DFT results

C4H7GaO8 in No. 72
functional: r2SCAN+rVV10
ΔE_hull: 104 meV atom⁻¹
cohesive energy E_c: 4.70 eV atom⁻¹
density: 2.28 g cm⁻³

niobium mercury aluminum carbide Nb4HgAlC2 in No. 187
functional: PBEsol+DMFT
largest screened d-shell local moment in the paramagnetic phase: 0.102 μB
highest instantaneous on-site magnetic moment of the d electrons: 1.707 μB
effective mass enhancement: 1.081

D022 TaAl3 in I4/mmm
functional: r2SCAN
ρ (I ∥ a) at room temperature: 24 μΩ·cm
resistivity parallel to c at room temperature: 26 μΩ·cm
observed: resistivity = 141.9 μΩ cm

cesium lutetium sulfide CsLuS2 in No. 194, at 600 K
functional: r2SCAN+rVV10
frequency at which the normalised accumulated lattice thermal conductivity for 100 nm crystallites reaches 50%: 59 cm⁻¹
frequency at which the normalised accumulated lattice thermal conductivity for 100 nm crystallites reaches 90%: 112 cm⁻¹

BaCaBiPO6 in R3
functional: r2SCAN
min. optical phonon freq. at Γ (imag. as negative): 117.8 cm⁻¹
average high-frequency dielectric constant: 4.752
long-wavelength refractive index n_∞ averaged over polarisation directions: 2.180
birefringence n_∥ − n_⊥ relative to the optic axis: -0.085

ordered K0.5Na0.5TaO3 in No. 38, +4.5% biaxial strain in the (001) plane, other dimensions held
functional: HSE06@PBE
calculated bandgap: 4.0 eV

zirconium nitride Zr8N5 in No. 115, dilute limit of W doping
functional: r2SCAN
solution energy of W: 1.73 eV
dissolution energy of tungsten at saturation: 1.82 eV
ΔV_rel(W): -6.0 Å^3

YbPS4 in I41/acd
functional: r2SCAN
electric field gradient V_zz at P: 0.43 ×10²¹ V/m²
EFG asymmetry (P): 0.46

CaPd2GaGe in P4/nmm
functional: r2SCAN
abs(C_Q) for Ga: 12.9 MHz
maximum gallium nuclear quadrupole resonance (NQR) frequency: 6.44 MHz
electric field gradient V_zz at Ge: -1.36 ×10²¹ V/m²
EFG asymmetry (Ge): 0.00
abs(C_Q) for Ge: 6.44 MHz
maximum germanium nuclear quadrupole resonance (NQR) frequency: 1.07 MHz

MgSO4 in No. 62
functional: HSE06
electronic part of the relative permittivity (ε_el): 2.43
optical refractive index: 1.56
birefringence: 0.005
below-gap reflectance: 0.048
electronic polarizability volume: 5.26 Å³ per formula unit
observed: MgSO4 (orthorhombic, Cmcm): refractive index = 1.56 (at 589 nm, single value)

Cs-Ba-Bi compound CsBaBi in No. 216
functional: r2SCAN+rVV10
density: 4.92 g cm⁻³
energy above the lowest-energy combination of other phases: 164 meV atom⁻¹
cohesive energy E_c: 2.62 eV atom⁻¹

lanthanum iridium tin phosphide LaIr2SnP in No. 129
functional: r2SCAN
orbital-resolved DOS at E_F for La 5d (eV⁻¹ per La atom): 0.45
orbital-resolved DOS at E_F for La 4f (eV⁻¹ per La atom): 0.055
orbital-resolved DOS at E_F for Ir 5d (eV⁻¹ per Ir atom): 0.26
orbital-resolved DOS at E_F for Sn 5s (eV⁻¹ per Sn atom): 0.026
orbital-resolved DOS at E_F for Sn 5p (eV⁻¹ per Sn atom): 0.24
orbital-resolved DOS at E_F for P 3p (eV⁻¹ per P atom): 0.20

scandium thallium boride Sc3TlB in No. 221
functional: PBEsol + spin-orbit coupling
median phonon energy weighted by contribution to the resistivity at 77 K: 13 meV

ordered AgTe0.5S1.5 in No. 9
functional: r2SCAN
maximum e_33 over all directions: 0.74 C/m²
largest longitudinal piezoelectric modulus d: 40.0 pC/N
maximum shear piezoelectric coefficient d: 55.8 pC/N
absolute value of the hydrostatic piezoelectric charge coefficient: 24.5 pC/N
maximum longitudinal piezoelectric voltage coefficient: 339 mV m/N
max. thickness-mode k²: 15.8 %

NiPb/a-ZrO2 interface
functional: r2SCAN
remark: a learned potential made the glass
metal work function after separation from the dielectric: 3.951 eV
unrelaxed work of adhesion: 0.216 J m-2

Li-Ti-Co-Sn compound LiTiCoSn in No. 216
functional: r2SCAN shifted to the HSE06 gap
refractive index n (λ → ∞): 4.40
electronic part of the relative permittivity (ε_el): 19.4
n at 589 nm: 8.65
direct absorption onset at α = 1 μm⁻¹: 2.00 eV
calculated energy difference ΔE (absorption onset minus band gap): 0.49 eV
direct absorption onset at α = 10 μm⁻¹: 2.00 eV